First-principles data

Ta3Ca2RbO10 (P4/mmm)
functional: r2SCAN meta-GGA
remark: or more
effective electron mass mn* in the direction of largest mass: 50 m₀
mh* along the heaviest direction: 50 m₀

TiNaON (Pmmn)
functional: r2SCAN meta-GGA
remark: or more
effective electron mass mn* in the direction of largest mass: 50 m₀
mh* along the heaviest direction: 50 m₀